Ge2Pt4Zn (P4/mmm)
functional: PET-OMat-S (machine-learned potential)
lowest optical phonon at the zone centre (negative if imaginary): 24.71 cm⁻¹

AlCu2Mo (P4/mmm)
functional: HSE06
lowest optical phonon at the zone centre (negative if imaginary): 151.5 cm⁻¹

Mg2Ga2Sn3 (P-1)
functional: GGA-PBEsol
lowest optical phonon at the zone centre (negative if imaginary): 31.65 cm⁻¹

GeRhZr2 (P2_1/m)
functional: r²SCAN
lowest optical phonon at the zone centre (negative if imaginary): 87.37 cm⁻¹

gallium oxide (Pbcn)
functional: r²SCAN
lowest optical phonon at the zone centre (negative if imaginary): 139.1 cm⁻¹

CaCdS4Zn2 (Amm2), ε_[100] = -1.5%, uniaxial
functional: GGA-PBEsol
lowest optical phonon at the zone centre (negative if imaginary): 41.27 cm⁻¹
mean electronic relative permittivity: 5.686
long-wavelength refractive index (mean over directions): 2.385

GeSbZr (P4/nmm)
functional: SevenNet-l3i5 (machine-learned potential)
lowest optical phonon at the zone centre (negative if imaginary): 46.84 cm⁻¹

AlB2-type tantalum diboride, ε_[11-20] = +2.4%, uniaxial
functional: PET-MAD-S 1.6 (machine-learned potential)
lowest optical phonon at the zone centre (negative if imaginary): 396.0 cm⁻¹

Ge3O8Si (Pmmm)
functional: GGA-PBEsol
lowest optical phonon at the zone centre (negative if imaginary): 140.8 cm⁻¹
mean lattice thermal conductivity at 300 K: 34.31 W/(m K)
mean lattice thermal conductivity at 300 K with a single isotope of each element: 35.88 W/(m K)

Ga4InSb5 (R3m)
functional: r²SCAN
lowest optical phonon at the zone centre (negative if imaginary): 30.39 cm⁻¹
mean lattice thermal conductivity at 300 K: 16.23 W/(m K)
lattice thermal conductivity across the c axis at 300 K: 17.93 W/(m K)
mean lattice thermal conductivity at 300 K with a single isotope of each element: 16.48 W/(m K)
measured: Ga0.8In0.2Sb (alloy, F-43m): thermal conductivity 0.068 W/(cm K) (polycrystal, 300 K)

Ti4C2AsSe (P-6m2)
functional: GGA-PBEsol
lowest optical phonon at the zone centre (negative if imaginary): 129.3 cm⁻¹
resistivity from phonons at 300 K (in the basal plane): 30.25 μΩ cm
resistivity from phonons at 300 K (along c): 41.80 μΩ cm
electron-phonon coupling constant λ: 0.336
electrons' mean free path at 300 K: 6.401 nm

Li2Pb2Se3 (C2/m)
functional: PET-MAD-S 1.6 (machine-learned potential)
lowest optical phonon at the zone centre (negative if imaginary): 41.63 cm⁻¹

AsHfNi (P6_3/mmc)
functional: HSE12s
lowest optical phonon at the zone centre (negative if imaginary): 99.57 cm⁻¹

GaInSSe (P6_3mc), +2.25% shear, axes [1-100] and [0001]
functional: HSE06+D3
lowest optical phonon at the zone centre (negative if imaginary): 10.64 cm⁻¹

PdPt3 (I4/mmm), (001) plane strained biaxially by -1.5%
functional: EAM (force field)
lowest optical phonon at the zone centre (negative if imaginary): 106.7 cm⁻¹

LaO8Ta2Y (P2), (001) plane strained biaxially by -2.4%
functional: GGA-PBEsol
lowest optical phonon at the zone centre (negative if imaginary): 110.7 cm⁻¹
mean electronic relative permittivity: 4.781
long-wavelength refractive index (mean over directions): 2.187

Ti3Zn2Ga (P4/mmm), +1.5% biaxial strain in the (001) plane
functional: PET-OMat-S (machine-learned potential)
lowest optical phonon at the zone centre (negative if imaginary): 102.9 cm⁻¹

PSSe2Tl (Immm)
functional: HSE06
lowest optical phonon at the zone centre (negative if imaginary): 17.11 cm⁻¹

Zr2VAl3 (R-3m)
functional: PET-OMat-S (machine-learned potential)
lowest optical phonon at the zone centre (negative if imaginary): 113.9 cm⁻¹

AsAu2O8P (C2), ε_[010] = +2.4%, uniaxial
functional: r²SCAN
lowest optical phonon at the zone centre (negative if imaginary): 90.84 cm⁻¹
mean electronic relative permittivity: 3.909
long-wavelength refractive index (mean over directions): 1.977

LaOBr (P4/nmm)
functional: r²SCAN
lowest optical phonon at the zone centre (negative if imaginary): 90.14 cm⁻¹

InZn5Zr6 (Immm)
functional: GGA-PBEsol
lowest optical phonon at the zone centre (negative if imaginary): 81.23 cm⁻¹

CdCuO3Zn (P-3m1)
functional: GGA-PBEsol
lowest optical phonon at the zone centre (negative if imaginary): -115.8 cm⁻¹

Au2HfPd3 (Cmmm)
functional: r²SCAN
lowest optical phonon at the zone centre (negative if imaginary): 82.44 cm⁻¹

SSn7Te6 (R-3m)
functional: MACE-MPA-0 (machine-learned potential)
lowest optical phonon at the zone centre (negative if imaginary): -40.42 cm⁻¹

CdN2Si (I-42d), under 8 GPa
functional: r²SCAN
lowest optical phonon at the zone centre (negative if imaginary): 133.0 cm⁻¹
mean lattice thermal conductivity at 300 K: 30.67 W/(m K)
lattice thermal conductivity across the c axis at 300 K: 31.95 W/(m K)
lattice thermal conductivity along the c axis at 300 K: 28.13 W/(m K)
mean lattice thermal conductivity at 300 K with a single isotope of each element: 32.97 W/(m K)

HfMoGe (Pnma), -0.5% biaxial strain in the (010) plane
functional: GGA-PBEsol
lowest optical phonon at the zone centre (negative if imaginary): 84.60 cm⁻¹

KLiSe (P-6m2)
functional: SevenNet-0 (machine-learned potential)
lowest optical phonon at the zone centre (negative if imaginary): 73.03 cm⁻¹

CsCo2P2 (I4/mmm), -0.8% uniaxial strain along [001]
functional: HSE06
lowest optical phonon at the zone centre (negative if imaginary): 74.55 cm⁻¹

Na2SSnTe3Zn (Cm)
functional: GGA-PBEsol
lowest optical phonon at the zone centre (negative if imaginary): 32.22 cm⁻¹

Ag2GeHgSe2Te2 (Fmm2), ε_[100] = -1.5%, uniaxial
functional: GGA-PBEsol
lowest optical phonon at the zone centre (negative if imaginary): 14.20 cm⁻¹

HfZr2S2Se4 (P3m1), +1.5% biaxial strain in the (0001) plane, other dimensions held
functional: rVV10
lowest optical phonon at the zone centre (negative if imaginary): 18.88 cm⁻¹